Formula  Symmetry  Theory  Result
scandium nickel aluminum carbide Sc3NiAl2C  Fd-3m  DFT (r2SCAN)  quadrupole coupling size (Ni) 7.92 MHz; highest NQR line (Ni) 3.96 MHz; field gradient Vzz (Al) 0.16 ×10²¹ V/m²; field gradient's asymmetry (Al) 0.00; quadrupole coupling size (Al) 0.571 MHz; highest NQR line (Al) 0.171 MHz
SrMgCu intermetallic  C2/m  DFT (r2SCAN)  quadrupole coupling size (Mg) 5.80 MHz; highest NQR line (Mg) 1.59 MHz; field gradient Vzz (Cu) 3.94 ×10²¹ V/m²; field gradient's asymmetry (Cu) 0.48; quadrupole coupling size (Cu) 21.0 MHz; highest NQR line (Cu) 10.9 MHz
CoRuRh2  Pmmm  DFT (r2SCAN)  quadrupole coupling size (Ru) 14.3 MHz; highest NQR line (Ru) 4.22 MHz; field gradient Vzz (Rh) -2.07 ×10²¹ V/m²; field gradient's asymmetry (Rh) 0.54
melilite-type Dy2Be2GeO7  -  DFT (r2SCAN)  quadrupole coupling size (Ge) 2.91 MHz; highest NQR line (Ge) 0.485 MHz